When La3CSb [Pm-3m] is calculated with r2SCAN+rVV10, the absorption of a small sphere in water (400 to 700 nm) is 14 μm²/μm³ and the absorption of a small sphere in water (700 to 1350 nm) is 14 μm²/μm³.
When Ca2Ir3Ge4 [Cmce] is calculated with DFT (r2SCAN), the absorption of a small sphere in water (400 to 700 nm) is 18 μm²/μm³ and the absorption of a small sphere in water (700 to 1350 nm) is 6.3 μm²/μm³.
When MgInGa6 [Pmm2] is calculated with DFT (r2SCAN), the absorption of a small sphere in water (400 to 700 nm) is 5.5 μm²/μm³ and the absorption of a small sphere in water (700 to 1350 nm) is 1.6 μm²/μm³.
When NiRhIr2 [C2/m] is calculated with DFT (r2SCAN), the absorption of a small sphere in water (400 to 700 nm) is 7.9 μm²/μm³ and the absorption of a small sphere in water (700 to 1350 nm) is 1.7 μm²/μm³.
When Mg2Rh2Ge3 [C2/m] is calculated with DFT (r2SCAN), the absorption of a small sphere in water (400 to 700 nm) is 16 μm²/μm³ and the absorption of a small sphere in water (700 to 1350 nm) is 7.4 μm²/μm³.
When B1 cadmium selenide is calculated with DFT (r2SCAN), the absorption of a small sphere in water (400 to 700 nm) is 3.2 μm²/μm³ and the absorption of a small sphere in water (700 to 1350 nm) is 0.14 μm²/μm³.
When Y2Pt9Al16 [Immm] is calculated with DFT (r2SCAN), the absorption of a small sphere in water (400 to 700 nm) is 18 μm²/μm³ and the absorption of a small sphere in water (700 to 1350 nm) is 5.7 μm²/μm³.
When Y2Pd3Ge5 [Ibam] is calculated with DFT (r2SCAN), the absorption of a small sphere in water (400 to 700 nm) is 16 μm²/μm³ and the absorption of a small sphere in water (700 to 1350 nm) is 5.3 μm²/μm³.
When Ba2Sr3Al5Sn [P-6m2] is calculated with DFT (r2SCAN), the absorption of a small sphere in water (400 to 700 nm) is 15 μm²/μm³ and the absorption of a small sphere in water (700 to 1350 nm) is 4.4 μm²/μm³.
When Ag2ZnBi [P4/mmm] is calculated with DFT (r2SCAN), the absorption of a small sphere in water (400 to 700 nm) is 10 μm²/μm³ and the absorption of a small sphere in water (700 to 1350 nm) is 2.4 μm²/μm³.
We ran DFT (r2SCAN) on Nb6WPt [I4/mmm] and found that its absorption of a small sphere in water (400 to 700 nm) is 12 μm²/μm³ and its absorption of a small sphere in water (700 to 1350 nm) is 3.0 μm²/μm³.
When C24H12Cl4N4O2S8 [P-1] is calculated with r2SCAN+rVV10, the absorption of a small sphere in water (400 to 700 nm) is 4.7 μm²/μm³ and the absorption of a small sphere in water (700 to 1350 nm) is 2.1 μm²/μm³.
We ran DFT (r2SCAN) on V3Cr3Si2 [R32] and found that its absorption of a small sphere in water (400 to 700 nm) is 8.7 μm²/μm³ and its absorption of a small sphere in water (700 to 1350 nm) is 2.9 μm²/μm³.
When LaAsS [Pnma] is calculated with DFT (r2SCAN), the absorption of a small sphere in water (400 to 700 nm) is 11 μm²/μm³ and the absorption of a small sphere in water (700 to 1350 nm) is 3.6 μm²/μm³.
When Nb6RhPt [Pm-3] is calculated with DFT (r2SCAN), the absorption of a small sphere in water (400 to 700 nm) is 9.3 μm²/μm³ and the absorption of a small sphere in water (700 to 1350 nm) is 2.8 μm²/μm³.
We ran DFT (r2SCAN) on AgAu3Zn5 [P63/mcm] and found that its absorption of a small sphere in water (400 to 700 nm) is 11 μm²/μm³ and its absorption of a small sphere in water (700 to 1350 nm) is 2.0 μm²/μm³.
When MgZn17In [R3m] is calculated with DFT (r2SCAN), the absorption of a small sphere in water (400 to 700 nm) is 5.5 μm²/μm³ and the absorption of a small sphere in water (700 to 1350 nm) is 1.4 μm²/μm³.
When Sc4Pd3Sn [R-3m] is calculated with DFT (r2SCAN), the absorption of a small sphere in water (400 to 700 nm) is 23 μm²/μm³ and the absorption of a small sphere in water (700 to 1350 nm) is 7.8 μm²/μm³.
We ran DFT (r2SCAN) on Sc4AlC2S [P-6m2] and found that its absorption of a small sphere in water (400 to 700 nm) is 18 μm²/μm³ and its absorption of a small sphere in water (700 to 1350 nm) is 6.9 μm²/μm³.
We ran DFT (r2SCAN) on zirconium monogermanide [Pnma] and found that its absorption of a small sphere in water (400 to 700 nm) is 14 μm²/μm³ and its absorption of a small sphere in water (700 to 1350 nm) is 5.3 μm²/μm³.
When TiNi4P2 [P42/mnm] is calculated with DFT (r2SCAN), the absorption of a small sphere in water (400 to 700 nm) is 16 μm²/μm³ and the absorption of a small sphere in water (700 to 1350 nm) is 5.9 μm²/μm³.
When SrNiIrP2 [I-4m2] is calculated with DFT (r2SCAN), the absorption of a small sphere in water (400 to 700 nm) is 24 μm²/μm³ and the absorption of a small sphere in water (700 to 1350 nm) is 9.2 μm²/μm³.
We ran DFT (r2SCAN) on Y2Rh6P [Fm-3m] and found that its absorption of a small sphere in water (400 to 700 nm) is 15 μm²/μm³ and its absorption of a small sphere in water (700 to 1350 nm) is 5.5 μm²/μm³.
We ran DFT (r2SCAN) on Zr2Ru [P4/mmm] and found that its absorption of a small sphere in water (400 to 700 nm) is 12 μm²/μm³ and its absorption of a small sphere in water (700 to 1350 nm) is 4.0 μm²/μm³.